{"formula": "trigonal Ba₃MgRu₂O₉", "sg": "P3̄m1", "case": "at 300 K", "xc": "DFT (r2SCAN)", "lattice thermal conductivity within one 100 nm grain (a) [W/(m K)]": 4.3, "lattice thermal conductivity within one 100 nm grain (b) [W/(m K)]": 4.3, "lattice thermal conductivity within one 100 nm grain (c) [W/(m K)]": 4.0}
{"formula": "cubic Cs₂Pb₂O₃", "sg": "I2₁3", "xc": "r2SCAN+rVV10", "density [g/cm³]": 6.63, "energy above competing phases [meV/atom]": -48, "cohesive energy [eV/atom]": 3.76}
{"formula": "hexagonal Mn₄NiC₂As", "sg": "P6̄m2", "case": "+0.8% biaxial strain in the (11-20) plane", "xc": "hybrid DFT (HSE06)", "density of states within about 0.2 eV of the Fermi level [states/eV per atom]": 0.382, "spin polarisation near the Fermi level [%]": -19.02, "largest spin moment on one atom [μB]": 2.846}
{"formula": "monoclinic Sr₄AuBi₂Sb₂", "sg": "C2/m", "case": "Mössbauer hyperfine parameters of 121Sb", "xc": "r2SCAN+rVV10", "isomer shift against InSb (Sb) [mm/s]": 1.00, "quadrupole coupling (Sb) [mm/s]": -8.98, "field gradient Vzz (Sb) [×10²¹ V/m²]": 20.5, "field gradient's asymmetry (Sb)": 0.10}
{"formula": "monoclinic Ba₄SnI₄", "sg": "C2/m", "xc": "r2SCAN+rVV10", "hole mass (along b) [m_e]": 0.41, "hole mass (at 11° from the normal to the bc plane) [m_e]": 13, "hole mass (at 11° from c) [m_e]": 19}
{"formula": "tetragonal Sr₂MgCu₂", "sg": "P4/mbm", "xc": "DFT (r2SCAN)", "shear modulus [GPa]": 12.4, "Young's modulus [GPa]": 33.1, "Poisson ratio": 0.33, "density [g/cm³]": 4.02, "hydrostatic bulk modulus [GPa]": 32.4, "universal anisotropy index": 5.6}
{"formula": "tetragonal Ti₂CrRu", "sg": "P4/mmm", "xc": "DFT (r2SCAN)", "nearest neighbours (Ti–Cr) [Å]": 2.66, "nearest neighbours (Ti–Ru) [Å]": 2.66}
{"formula": "monoclinic Rb₂NaLaCl₆", "sg": "P2₁/c", "xc": "r2SCAN+rVV10", "nearest neighbours (Na–Cl) [Å]": 2.74, "nearest neighbours (La–Cl) [Å]": 2.77, "nearest neighbours (Rb–Cl) [Å]": 3.28}
{"formula": "orthorhombic silicon diarsenide", "sg": "Pbam", "case": "at 300 K", "xc": "r2SCAN+rVV10", "lattice thermal conductivity [W/(m K)]": 17, "isotopically pure lattice thermal conductivity [W/(m K)]": 17, "lattice thermal conductivity in 100 nm grains [W/(m K)]": 8.3, "lattice thermal diffusivity [mm²/s]": 11, "isochoric heat capacity [MJ/(m³ K)]": 1.58, "heat capacity weighted anharmonic linewidth percent of frequency": 0.42}
{"formula": "hexagonal TlMo₃Te₃", "sg": "P6₃/m", "case": "conduction electrons", "xc": "r2SCAN with spin–orbit coupling", "remark": "The undoped crystal's own electrons and holes change the coefficient by 10 μV/K or more up to 10²⁰ per cm³ at 300 K, up to 10²¹ at 600 K and up to 10²¹ at 900 K, and the second set's often at heavier doping and lower temperature too. Those values, of which some even have their sign reversed, hang on the overlap, and on giving electrons and holes the same relaxation time. r2SCAN can close a real gap. HSE06 gives these bands no gap", "Seebeck coefficient at 900 K (doping 1e+18 per cm³) [μV/K]": -2, "Seebeck coefficient at 900 K (doping 1e+19 per cm³) [μV/K]": -2, "Seebeck coefficient at 900 K (doping 1e+20 per cm³) [μV/K]": -3, "Seebeck coefficient at 900 K (doping 1e+21 per cm³) [μV/K]": -21}
{"formula": "tetragonal Ca₂Au₃Ga₄Ge", "sg": "P4̄m2", "xc": "DFT (r2SCAN)", "absorption of a small sphere in water (400 to 700 nm) [μm²/μm³]": 20, "absorption of a small sphere in water (700 to 1350 nm) [μm²/μm³]": 4.7}
{"formula": "monoclinic Ir₃CuAl₄", "sg": "P2/m", "xc": "DFT (LDA)", "remark": "doubtful: it includes the strain energy of another functional's geometry", "energy of formation [eV per atom]": -0.7}
{"formula": "orthorhombic La₄Ni₂Rh", "sg": "Fdd2", "xc": "DFT (r2SCAN)", "plasma frequency [eV]": 2.08, "rms Fermi velocity [×10⁵ m/s]": 2.11, "resistivity times mean free path [×10⁻¹⁶ Ω m²]": 27.0, "lowest plasma frequency [eV]": 1.95, "highest plasma frequency [eV]": 2.27, "resistivity times mean free path along best axis [×10⁻¹⁶ Ω m²]": 22.8}
{"formula": "62.8In₂O₃–14.2Ga₂O₃–23SiO₂ glass (mol%)", "xc": "DFT (r2SCAN)", "remark": "a learned potential made the glass", "static dielectric constant": 14.266}
{"formula": "monoclinic Ag₃NbS₂TeSe", "sg": "Cm", "xc": "vdW-DF3-opt1", "volume [Å³ per atom]": 28}
{"formula": "tetragonal K₄AgAu", "sg": "I422", "case": "(112)-oriented surface", "xc": "DFT (PBEsol)", "work function [eV]": 2.2}